DFT results

- AgAu3 (No. 164): GGA-PBEsol volume of the unit cell 67.61 Å³, number of formula units Z 1
- indium phosphide: r²SCAN volume of the unit cell 205.9 Å³, number of formula units Z 4
- ZrTaSb (No. 139): r²SCAN volume of the unit cell 252.8 Å³, number of formula units Z 4, volume per atom 21.07 Å³
- CaV2O5 (No. 59): r²SCAN volume of the unit cell 199.2 Å³, number of formula units Z 2
- Hf2PtNi (No. 38): r2SCAN+rVV10 volume of the unit cell 138.2 Å³, number of formula units Z 2, volume per atom 17.27 Å³
- MnNb2O6 (Pbcn): HSE volume of the unit cell 423.4 Å³, number of atoms in the cell 36, volume per atom 11.76 Å³
- orthorhombic CsPbBr3 (Pnma): GGA-PBE volume of the unit cell (20 atoms) 805.2 Å³
- InAl5N4Sb2 (R3): GGA-PBEsol volume of the unit cell (hexagonal axes) 636.8 Å³, number of formula units Z 3
- AlWO4 (Cmmm): r2SCAN+U volume of the unit cell 120.7 Å³, number of atoms in the cell 12
- Ba2Ag7Zn (No. 115): r²SCAN volume of the unit cell (10 atoms) 247.2 Å³, volume per atom 24.72 Å³
- Sc2TaAlC2 (No. 194): GGA-PBEsol volume of the unit cell (12 atoms) 174.7 Å³
- PbSn9 (No. 5): r²SCAN volume of the unit cell 561.7 Å³, number of formula units Z 2
- Ti2Au3 (No. 129): HSE volume of the unit cell (Z = 2) 168.1 Å³
- LiLaTiO4 (No. 129): PET-OMAD-S (machine-learned potential) (remark: doubtful: it relaxed to a cell whose proportions differ from the given one's by over 8%) volume of the unit cell 167.8 Å³, number of formula units Z 2
- NaCuSe (P63/mmc): HSE volume of the unit cell 121.7 Å³, number of atoms in the cell 6
- Y(BH4)H2 (No. 147): GGA-PBE volume of the unit cell 167.2 Å³, number of formula units Z 2, volume per atom 10.45 Å³
- InGaAs2 (Cm): PET-MAD-S 1.6+D3(BJ) (machine-learned potential) volume of the unit cell (8 atoms) 202.0 Å³
- Hf2SnBiSb2 (No. 8): MACE-MPA-0 (machine-learned potential) volume of the unit cell (Z = 4) 586.4 Å³
- ZrIrBi (No. 216): PET-OMAD-S (machine-learned potential) volume of the unit cell 263.0 Å³, number of atoms in the cell 12
- PdPtTe2 (No. 164): revPBE volume of the unit cell 89.84 Å³, number of formula units Z 1
- AlSbO4 (I41md): GGA-PBE volume of the unit cell 254.6 Å³, number of formula units Z 4
- ZrNH (No. 93): r²SCAN volume of the unit cell 133.8 Å³, number of atoms in the cell 12
- YAgHg (No. 187): r2SCAN+rVV10 volume of the unit cell 66.99 Å³, number of formula units Z 1
- CoNiGe2 (No. 31): PET-OMAD-S (machine-learned potential) volume of the unit cell 103.1 Å³, number of formula units Z 2, volume per atom 12.88 Å³